Calculations on Ti3Zn (space group Pm-3m) with r2SCAN meta-GGA yield a ħω_p of 2.49 eV, an rms band velocity at the Fermi level of 2.02 ×10⁵ m/s and a ρλ of 18.2 ×10⁻¹⁶ Ω m².
Calculations on tetragonal Pd$_5$Pt$_4$Al$_4$ (space group I4/m) with r2SCAN meta-GGA yield a ħω_p of 4.54 eV, an rms band velocity at the Fermi level of 5.64 ×10⁵ m/s, a ρλ of 15.1 ×10⁻¹⁶ Ω m², a plasma frequency along the direction where it is lowest of 4.40 eV, a Drude plasma energy (maximum over directions) of 4.61 eV and a product of bulk resistivity and mean free path (ρ$_{0λ}$) along the optimal axis of 14.2 ×10⁻¹⁶ Ω m².
With r2SCAN meta-GGA, we obtain for orthorhombic Ca$_3$Ag$_3$Ga$_8$ (space group Immm) a ħω_p of 4.17 eV, an rms band velocity at the Fermi level of 7.21 ×10⁵ m/s, a ρλ of 20.9 ×10⁻¹⁶ Ω m², a plasma frequency along the direction where it is lowest of 3.77 eV, a Drude plasma energy (maximum over directions) of 4.62 eV and a product of bulk resistivity and mean free path (ρ$_{0λ}$) along the optimal axis of 17.2 ×10⁻¹⁶ Ω m².
With r2SCAN meta-GGA, we obtain for orthorhombic Fe$_3$Ni$_3$Si$_2$ (space group Pmmm) a ħω_p of 2.24 eV, an rms band velocity at the Fermi level of 1.96 ×10⁵ m/s, a ρλ of 22.6 ×10⁻¹⁶ Ω m², a plasma frequency along the direction where it is lowest of 1.65 eV, a Drude plasma energy (maximum over directions) of 2.66 eV and a product of bulk resistivity and mean free path (ρ$_{0λ}$) along the optimal axis of 16.7 ×10⁻¹⁶ Ω m².
Calculations on monoclinic Mg$_3$Ir$_2$Ga$_7$ (space group C2/c) with r2SCAN meta-GGA yield a ħω_p of 3.22 eV, an rms band velocity at the Fermi level of 4.42 ×10⁵ m/s, a ρλ of 22.8 ×10⁻¹⁶ Ω m², a plasma frequency along the direction where it is lowest of 2.00 eV, a Drude plasma energy (maximum over directions) of 3.87 eV and a product of bulk resistivity and mean free path (ρ$_{0λ}$) along the optimal axis of 16.8 ×10⁻¹⁶ Ω m².
With r2SCAN meta-GGA, we obtain for tetragonal MgTi$_2$NiPt$_2$Zn$_2$ (space group P$\bar{4}$m2) a ħω_p of 1.45 eV, an rms band velocity at the Fermi level of 2.10 ×10⁵ m/s, a ρλ of 51.8 ×10⁻¹⁶ Ω m², a plasma frequency along the direction where it is lowest of 1.30 eV, a Drude plasma energy (maximum over directions) of 1.52 eV and a product of bulk resistivity and mean free path (ρ$_{0λ}$) along the optimal axis of 47.8 ×10⁻¹⁶ Ω m².
Calculations on HfTi2Ir2In3 (space group Amm2) with r2SCAN meta-GGA yield a ħω_p of 2.04 eV, an rms band velocity at the Fermi level of 3.54 ×10⁵ m/s, a ρλ of 44.2 ×10⁻¹⁶ Ω m², a plasma frequency along the direction where it is lowest of 1.56 eV, a Drude plasma energy (maximum over directions) of 2.76 eV and a product of bulk resistivity and mean free path (ρ$_{0λ}$) along the optimal axis of 27.1 ×10⁻¹⁶ Ω m².
Calculations on LuCu2Si2 (space group I4/mmm) with r2SCAN meta-GGA yield a ħω_p of 4.85 eV, an rms band velocity at the Fermi level of 8.41 ×10⁵ m/s, a ρλ of 18.3 ×10⁻¹⁶ Ω m², a plasma frequency along the direction where it is lowest of 4.45 eV, a Drude plasma energy (maximum over directions) of 5.04 eV and a product of bulk resistivity and mean free path (ρ$_{0λ}$) along the optimal axis of 18.1 ×10⁻¹⁶ Ω m².
With r2SCAN meta-GGA, we obtain for rhombohedral Ca$_4$RhPd$_2$ (space group R$\bar{3}$m) a ħω_p of 2.70 eV, an rms band velocity at the Fermi level of 4.50 ×10⁵ m/s, a ρλ of 31.3 ×10⁻¹⁶ Ω m², a plasma frequency along the direction where it is lowest of 2.57 eV, a Drude plasma energy (maximum over directions) of 2.76 eV and a product of bulk resistivity and mean free path (ρ$_{0λ}$) along the optimal axis of 29.4 ×10⁻¹⁶ Ω m².
With r2SCAN meta-GGA, we obtain for tetragonal NpNiSi$_3$ (space group I4mm) a ħω_p of 3.99 eV, an rms band velocity at the Fermi level of 5.61 ×10⁵ m/s, a ρλ of 19.6 ×10⁻¹⁶ Ω m², a plasma frequency along the direction where it is lowest of 2.46 eV, a Drude plasma energy (maximum over directions) of 4.56 eV and a product of bulk resistivity and mean free path (ρ$_{0λ}$) along the optimal axis of 15.9 ×10⁻¹⁶ Ω m².
With r2SCAN meta-GGA, we obtain for tetragonal CrPd$_2$Pt (space group P4/mmm) a ħω_p of 5.17 eV, an rms band velocity at the Fermi level of 3.51 ×10⁵ m/s, a ρλ of 7.38 ×10⁻¹⁶ Ω m², a plasma frequency along the direction where it is lowest of 5.06 eV, a Drude plasma energy (maximum over directions) of 5.38 eV and a product of bulk resistivity and mean free path (ρ$_{0λ}$) along the optimal axis of 6.70 ×10⁻¹⁶ Ω m².
Calculations on FeRhIrPd (space group P4mm) with r2SCAN meta-GGA yield a ħω_p of 3.83 eV, an rms band velocity at the Fermi level of 2.70 ×10⁵ m/s, a ρλ of 10.1 ×10⁻¹⁶ Ω m², a plasma frequency along the direction where it is lowest of 2.39 eV, a Drude plasma energy (maximum over directions) of 4.37 eV and a product of bulk resistivity and mean free path (ρ$_{0λ}$) along the optimal axis of 7.91 ×10⁻¹⁶ Ω m².
With r2SCAN meta-GGA, we obtain for rhombohedral Y$_4$Co$_3$ (space group R$\bar{3}$m) a ħω_p of 2.07 eV, an rms band velocity at the Fermi level of 3.53 ×10⁵ m/s, a ρλ of 43.7 ×10⁻¹⁶ Ω m², a plasma frequency along the direction where it is lowest of 1.81 eV, a Drude plasma energy (maximum over directions) of 2.19 eV and a product of bulk resistivity and mean free path (ρ$_{0λ}$) along the optimal axis of 38.7 ×10⁻¹⁶ Ω m².
With r2SCAN+rVV10, we obtain for monoclinic La$_6$SiBi$_2$Te$_3$ (space group C2/m) a ħω_p of 3.08 eV, an rms band velocity at the Fermi level of 5.77 ×10⁵ m/s, a ρλ of 30.6 ×10⁻¹⁶ Ω m², a plasma frequency along the direction where it is lowest of 2.94 eV, a Drude plasma energy (maximum over directions) of 3.24 eV and a product of bulk resistivity and mean free path (ρ$_{0λ}$) along the optimal axis of 28.3 ×10⁻¹⁶ Ω m².
Calculations on tetragonal Pd$_6$CuGa$_2$ (space group P4$_2$/mnm) with r2SCAN meta-GGA yield a ħω_p of 5.37 eV, an rms band velocity at the Fermi level of 6.28 ×10⁵ m/s, a ρλ of 11.5 ×10⁻¹⁶ Ω m², a plasma frequency along the direction where it is lowest of 5.01 eV, a Drude plasma energy (maximum over directions) of 5.55 eV and a product of bulk resistivity and mean free path (ρ$_{0λ}$) along the optimal axis of 11.1 ×10⁻¹⁶ Ω m².
Calculations on orthorhombic RhPdZnIn (space group Pmmm) with r2SCAN meta-GGA yield a ħω_p of 4.90 eV, an rms band velocity at the Fermi level of 8.12 ×10⁵ m/s, a ρλ of 17.3 ×10⁻¹⁶ Ω m², a plasma frequency along the direction where it is lowest of 4.36 eV, a Drude plasma energy (maximum over directions) of 5.80 eV and a product of bulk resistivity and mean free path (ρ$_{0λ}$) along the optimal axis of 12.0 ×10⁻¹⁶ Ω m².
Calculations on rhombohedral Sr$_4$Ag$_2$In (space group R$\bar{3}$m) with r2SCAN meta-GGA yield a ħω_p of 2.60 eV, an rms band velocity at the Fermi level of 3.87 ×10⁵ m/s, a ρλ of 30.7 ×10⁻¹⁶ Ω m², a plasma frequency along the direction where it is lowest of 2.60 eV, a Drude plasma energy (maximum over directions) of 2.61 eV and a product of bulk resistivity and mean free path (ρ$_{0λ}$) along the optimal axis of 28.8 ×10⁻¹⁶ Ω m².
Calculations on Y2Fe3B6 (space group Cmmm) with r2SCAN meta-GGA yield a ħω_p of 2.17 eV, an rms band velocity at the Fermi level of 2.57 ×10⁵ m/s, a ρλ of 28.5 ×10⁻¹⁶ Ω m², a plasma frequency along the direction where it is lowest of 2.02 eV, a Drude plasma energy (maximum over directions) of 2.26 eV and a product of bulk resistivity and mean free path (ρ$_{0λ}$) along the optimal axis of 27.5 ×10⁻¹⁶ Ω m².
Calculations on cubic AgSe$_2$ (space group Pa$\bar{3}$) with r2SCAN meta-GGA yield a ħω_p of 3.97 eV, an rms band velocity at the Fermi level of 5.28 ×10⁵ m/s and a ρλ of 16.8 ×10⁻¹⁶ Ω m².
Calculations on tetragonal MnPd$_6$Au (space group P4/mmm) with r2SCAN meta-GGA yield a ħω_p of 4.39 eV, an rms band velocity at the Fermi level of 3.60 ×10⁵ m/s, a ρλ of 11.5 ×10⁻¹⁶ Ω m², a plasma frequency along the direction where it is lowest of 3.87 eV, a Drude plasma energy (maximum over directions) of 4.63 eV and a product of bulk resistivity and mean free path (ρ$_{0λ}$) along the optimal axis of 10.5 ×10⁻¹⁶ Ω m².
Calculations on rhombohedral Sr$_4$CaMg$_2$ (space group R$\bar{3}$m) with r2SCAN meta-GGA yield a ħω_p of 2.52 eV, an rms band velocity at the Fermi level of 3.04 ×10⁵ m/s, a ρλ of 25.9 ×10⁻¹⁶ Ω m², a plasma frequency along the direction where it is lowest of 2.29 eV, a Drude plasma energy (maximum over directions) of 2.93 eV and a product of bulk resistivity and mean free path (ρ$_{0λ}$) along the optimal axis of 19.7 ×10⁻¹⁶ Ω m².
Calculations on cubic BaCu$_3$Rh$_4$O$_{12}$ (space group Im$\bar{3}$) with r2SCAN+U yield a ħω_p of 1.86 eV, an rms band velocity at the Fermi level of 2.10 ×10⁵ m/s, a ρλ of 32.6 ×10⁻¹⁶ Ω m² and a spin polarization P of the electric current of -100 %.
Calculations on orthorhombic Sr$_4$Cu$_3$Si (space group Pmm2) with r2SCAN meta-GGA yield a ħω_p of 2.73 eV, an rms band velocity at the Fermi level of 3.88 ×10⁵ m/s, a ρλ of 28.5 ×10⁻¹⁶ Ω m², a plasma frequency along the direction where it is lowest of 1.61 eV, a Drude plasma energy (maximum over directions) of 3.31 eV and a product of bulk resistivity and mean free path (ρ$_{0λ}$) along the optimal axis of 20.2 ×10⁻¹⁶ Ω m².
With r2SCAN meta-GGA, we obtain for cubic Mg$_6$CrS$_8$ (space group Fm$\bar{3}$m) a ħω_p of 1.36 eV, an rms band velocity at the Fermi level of 1.37 ×10⁵ m/s, a ρλ of 39.0 ×10⁻¹⁶ Ω m² and a spin polarization P of the electric current of 26 %.
With r2SCAN+rVV10, we obtain for tetragonal Ni$_5$GaTe$_2$ (space group I4/mmm) a ħω_p of 3.11 eV, an rms band velocity at the Fermi level of 4.14 ×10⁵ m/s, a ρλ of 21.9 ×10⁻¹⁶ Ω m², a plasma frequency along the direction where it is lowest of 1.51 eV, a Drude plasma energy (maximum over directions) of 3.66 eV and a product of bulk resistivity and mean free path (ρ$_{0λ}$) along the optimal axis of 15.7 ×10⁻¹⁶ Ω m².
Calculations on orthorhombic Rh$_3$PtSi$_2$ (space group Pmc2$_1$) with r2SCAN meta-GGA yield a ħω_p of 3.09 eV, an rms band velocity at the Fermi level of 2.90 ×10⁵ m/s, a ρλ of 16.5 ×10⁻¹⁶ Ω m², a plasma frequency along the direction where it is lowest of 2.46 eV, a Drude plasma energy (maximum over directions) of 3.96 eV and a product of bulk resistivity and mean free path (ρ$_{0λ}$) along the optimal axis of 11.1 ×10⁻¹⁶ Ω m².
With r2SCAN meta-GGA, we obtain for orthorhombic CaLaNi (space group Cmcm) a ħω_p of 3.34 eV, an rms band velocity at the Fermi level of 3.80 ×10⁵ m/s, a ρλ of 17.8 ×10⁻¹⁶ Ω m², a plasma frequency along the direction where it is lowest of 2.67 eV, a Drude plasma energy (maximum over directions) of 4.06 eV and a product of bulk resistivity and mean free path (ρ$_{0λ}$) along the optimal axis of 12.7 ×10⁻¹⁶ Ω m².
With r2SCAN meta-GGA, we obtain for Cu2Au3 (space group C2/m) a ħω_p of 7.97 eV, an rms band velocity at the Fermi level of 11.6 ×10⁵ m/s, a ρλ of 9.14 ×10⁻¹⁶ Ω m², a plasma frequency along the direction where it is lowest of 7.57 eV, a Drude plasma energy (maximum over directions) of 8.41 eV and a product of bulk resistivity and mean free path (ρ$_{0λ}$) along the optimal axis of 8.18 ×10⁻¹⁶ Ω m².
Calculations on SrPt3Ge (space group I4mm) with r2SCAN meta-GGA yield a ħω_p of 2.83 eV, an rms band velocity at the Fermi level of 4.69 ×10⁵ m/s, a ρλ of 33.2 ×10⁻¹⁶ Ω m², a plasma frequency along the direction where it is lowest of 2.81 eV, a Drude plasma energy (maximum over directions) of 2.84 eV and a product of bulk resistivity and mean free path (ρ$_{0λ}$) along the optimal axis of 30.2 ×10⁻¹⁶ Ω m².
Calculations on Sr2Pt4AgGa3 (space group P-4m2) with r2SCAN meta-GGA yield a ħω_p of 3.81 eV, an rms band velocity at the Fermi level of 5.09 ×10⁵ m/s, a ρλ of 18.4 ×10⁻¹⁶ Ω m², a plasma frequency along the direction where it is lowest of 3.62 eV, a Drude plasma energy (maximum over directions) of 4.17 eV and a product of bulk resistivity and mean free path (ρ$_{0λ}$) along the optimal axis of 17.4 ×10⁻¹⁶ Ω m².
With r2SCAN meta-GGA, we obtain for hexagonal TaV (space group P6$_3$/mmc) a ħω_p of 2.12 eV, an rms band velocity at the Fermi level of 1.98 ×10⁵ m/s, a ρλ of 26.4 ×10⁻¹⁶ Ω m², a plasma frequency along the direction where it is lowest of 1.92 eV, a Drude plasma energy (maximum over directions) of 2.21 eV and a product of bulk resistivity and mean free path (ρ$_{0λ}$) along the optimal axis of 25.3 ×10⁻¹⁶ Ω m².
With r2SCAN meta-GGA, we obtain for monoclinic Ba$_3$Zn$_2$In$_3$ (space group C2/m) a ħω_p of 3.04 eV, an rms band velocity at the Fermi level of 4.71 ×10⁵ m/s, a ρλ of 27.1 ×10⁻¹⁶ Ω m², a plasma frequency along the direction where it is lowest of 2.03 eV, a Drude plasma energy (maximum over directions) of 3.94 eV and a product of bulk resistivity and mean free path (ρ$_{0λ}$) along the optimal axis of 18.0 ×10⁻¹⁶ Ω m².